First-principles data

orthorhombic Ra$_3$SrSe$_4$ (Cmmm, no. 65) / r²SCAN+rVV10 / formation energy -2.26 eV/atom